rVV10 predicts that monoclinic Bi<sub>2</sub>S<sub>2</sub>Sb<sub>2</sub>SeTe<sub>3</sub> (Cm) has a unit cell volume of 620.7 Å³ and a number of formula units Z of 2.